Simulation summary

Q: What does r²SCAN give for DyAgTl2 [I4/mmm] (remark: 4f moments left out)?
A: The net magnetic moment is 0.00 μB per formula unit.

Task: estimate the r2SCAN+rVV10 result for KNi2AlGe [P4/nmm].
Answer: magnetic moment 0.00 μB per formula unit

Task: estimate the r2SCAN+rVV10 result for KPt2 [P6/mmm] (remark: the magnetic order is undecided).
Answer: net magnetic moment 0.00 μB/formula unit

Q: What does r²SCAN give for RuZn [Pm-3m]?
A: The magnetic moment is 1.2 μB/formula unit.

Q: What does r²SCAN give for EuOsGeSi [P21/m]?
A: The magnetic moment per formula unit is 0.00 μB.

Task: estimate the r²SCAN result for PbBeO2 [C222_1].
Answer: total magnetic moment 0.00 μB per formula unit

Task: estimate the r²SCAN result for chalcopyrite BeSnAs2.
Answer: total magnetic moment per formula unit 0.00 μB

Q: What does GGA-PBEsol give for Ca4LaSbTe4 [Immm]?
A: The magnetic moment is 0.00 μB per formula unit.

Task: estimate the r2SCAN+U result for Na2ThPuF8 [I-4m2].
Answer: net magnetic moment 6.0 μB/formula unit

Task: estimate the GGA-PBE result for copper thiochromite (CuCr2S4) [P2/m] (remark: other calculations of this phase find no net moment).
Answer: total magnetic moment 5.07 μB/formula unit

Task: estimate the r²SCAN result for Cs2InFeF6 [Fm-3m].
Answer: total magnetic moment 0.00 μB per formula unit

Task: estimate the r2SCAN+rVV10 result for La2CoNiO6 [R-3].
Answer: M_tot per f.u. 3.0 Bohr magnetons

Task: estimate the r2SCAN+rVV10 result for ScCoPtAg [Pmmm] (remark: another spin order may be lower).
Answer: magnetic moment 1.09 μB per formula unit

Task: estimate the GGA-PBE result for brezinaite (Cr3S4) [C2/m].
Answer: magnetic moment 0.00 μB per formula unit

Task: estimate the r²SCAN result for Ba6Co25S27 [P-1].
Answer: net moment 1.00 μB/formula unit

Task: estimate the r²SCAN result for Mn4FeCo10Ga5 [R-3m].
Answer: magnetic moment 0.00 μB/formula unit

Task: estimate the r2SCAN+rVV10 result for BaPt2Bi2 [P21/m].
Answer: net magnetic moment 0.00 μB per formula unit

Task: estimate the r²SCAN result for Ta2Co3NiSi4 [P-4m2] (remark: another spin order may be lower).
Answer: total magnetic moment 0.92 μB per formula unit

Task: estimate the r2SCAN+rVV10 result for MnNi6BeTe [Amm2] (remark: the magnetic order is undecided).
Answer: net magnetic moment 6.33 μB per formula unit

Q: What does rev-vdW-DF2 give for LiCu2Bi8As [P3m1]?
A: The magnetic moment is 0.00 μB/formula unit.

Q: What does r2SCAN+rVV10 give for CdZnSn2Sb4 [I-4m2]?
A: The magnetic moment per formula unit is 0.00 μB.

Task: estimate the r2SCAN+rVV10 result for RuPd3P5 [P6_3/mmc].
Answer: net moment 0.00 μB/formula unit

Q: What does GGA-PBEsol give for MnSn4 [Im-3m]?
A: The magnetic moment per formula unit is 3.31 μB.

Task: estimate the r²SCAN result for Li2FeAgAs2 [P-4m2].
Answer: net magnetic moment 0.00 μB/formula unit

Q: What does r²SCAN give for TiCr3B8 [R3m]?
A: The net magnetic moment is 0.00 μB/formula unit.

Q: What does GGA-PBE give for MgBrF5 [Imma]?
A: The total magnetic moment is 0.00 μB/formula unit.

Task: estimate the r²SCAN result for Tl2Te2Se [Pnma].
Answer: total magnetic moment per formula unit 0.00 μB

Q: What does DFT-LDA give for RbCoF6 [R-3m] (remark: another spin order may be lower)?
A: The magnetic moment per formula unit is 2.00 μB.

Task: estimate the HSE result for Ta2Re2STe7 [P3m1] (remark: another spin order may be lower).
Answer: magnetic moment per formula unit 3.45 μB

Q: What does vdW-DF-cx give for HfVO4 [R-3m] (remark: another spin order may be lower)?
A: The total spin moment is 1.00 μB/formula unit.

Task: estimate the r²SCAN result for ZrCoPd2 [P42/mmc].
Answer: magnetic moment 1.66 μB per formula unit

Task: estimate the optPBE-vdW result for FeNiAg2 [P4mm] (remark: another spin order may be lower).
Answer: magnetic moment 3.43 μB per formula unit